{"compound": "TlGeI3", "space_group": "R3m", "method": "DFT-r2SCAN", "volume of the unit cell (hexagonal axes, Z = 3) [Å³]": 664.8}
{"compound": "YNi2Ga2", "space_group": "Fddd", "method": "DFT (LDA)", "cell volume [Å³]": 629.2, "number of formula units Z": 8}
{"compound": "Cu2Ga2Al", "space_group": "P-3m1", "method": "PET-OMat-S (machine-learned potential)", "volume of the conventional unit cell [Å³]": 76.62, "number of formula units Z": 1}
{"compound": "Re2RuB", "space_group": "C2/m", "method": "DFT-r2SCAN", "conventional cell volume [Å³]": 194.2, "number of formula units Z": 4}
{"compound": "C26H22O2N6S16", "space_group": "P-1", "method": "HSE06+D3", "cell volume [Å³]": 948.2, "number of atoms in the cell": 72}
{"compound": "ZrTaAu8", "space_group": "Cmmm", "method": "DFT-HSE06", "unit cell volume [Å³]": 358.8, "number of atoms in the cell": 20, "volume per atom [Å³]": 17.94}
{"compound": "ZrTiGe2O8", "space_group": "I-4", "method": "DFT-PBEsol", "unit-cell volume [Å³]": 237.6, "number of formula units Z": 2, "volume per atom [Å³]": 9.900}
{"compound": "C40 tantalum disilicide", "space_group": "P6422", "method": "MACE-MPA-0 (machine-learned potential)", "unit-cell volume (Z = 3) [Å³]": 130.1}
{"compound": "PbSiBi2", "space_group": "R3m", "method": "PBE+D3(BJ)", "volume of the conventional unit cell (hexagonal axes) [Å³]": 351.4, "number of formula units Z": 3, "volume per atom [Å³]": 29.28}
{"compound": "defect chalcopyrite CdIn2Te4", "space_group": "I-4", "method": "HSEsol", "volume of the unit cell (Z = 2) [Å³]": 484.7}
{"compound": "Al3BN4", "space_group": "P-43m", "method": "DFT-PBE", "cell volume (8 atoms) [Å³]": 75.06}
{"compound": "Fe2P", "space_group": "I4/mcm", "method": "r2SCAN+rVV10", "unit cell volume (12 atoms) [Å³]": 129.7}
{"compound": "Hf8Al3Pb", "space_group": "P422", "method": "DFT-r2SCAN", "volume of the conventional unit cell [Å³]": 250.8, "number of atoms in the cell": 12}
{"compound": "Ti2TaSn", "space_group": "Cmcm", "method": "r2SCAN+SOC", "cell volume V [Å³]": 285.9, "number of formula units Z": 4}
{"compound": "SrPb2", "space_group": "P-3m1", "method": "vdW-DF2", "volume of the conventional unit cell (3 atoms) [Å³]": 117.3}
{"compound": "Sr3Sb2O", "space_group": "Pbam", "method": "r2SCAN+rVV10", "volume of the unit cell [Å³]": 693.8, "number of formula units Z": 4}
{"compound": "K2PdP2S6", "space_group": "Pnma", "method": "r2SCAN+rVV10", "volume of the conventional unit cell (Z = 4) [Å³]": 1092}
{"compound": "Ba2CuBr6", "space_group": "P21/c", "method": "r2SCAN+rVV10", "cell volume (Z = 2) [Å³]": 565.4}
{"compound": "SrAgTeCl", "space_group": "P4/nmm", "method": "DFT-r2SCAN", "conventional cell volume (Z = 2) [Å³]": 215.8}
{"compound": "BaTi6O11", "space_group": "Cmc21", "method": "r2SCAN+U", "cell volume (Z = 8) [Å³]": 1701}
{"compound": "Hg3PtSe2F6", "space_group": "P-3m1", "method": "r2SCAN+D4", "unit cell volume [Å³]": 234.7, "number of atoms in the cell": 12}
{"compound": "niobium pentachloride (NbCl5)", "space_group": "P21/c", "method": "PBE+D3(BJ)", "volume of the unit cell [Å³]": 710.8, "number of atoms in the cell": 24}
{"compound": "Pb4O(BO3)(PO4)", "space_group": "P21/c", "method": "r2SCAN+rVV10", "cell volume V [Å³]": 836.1, "number of atoms in the cell": 56}
{"compound": "NiSb2", "space_group": "Pnnm", "method": "DFT-r2SCAN", "conventional cell volume (6 atoms) [Å³]": 126.8}